Calculated properties

Formula  Symmetry  Functional  Result
triclinic AlGaMgSe2Te2  P1, #1  r²SCAN and r²SCAN+rVV10  refractive index n for polarisation along θ = 82° from z, φ = −174° from x 2.477; refractive index n for polarisation along θ = 71° from z, φ = 93° from x 2.496; refractive index n for polarisation along θ = 20° from z, φ = −62° from x 2.573
orthorhombic B5BaF3O7  Cmc21, #36  r2SCAN  refractive index for polarisation parallel to the a-axis 1.567; refractive index for light polarized along the b axis 1.457; refractive index nc (E ∥ c) 1.546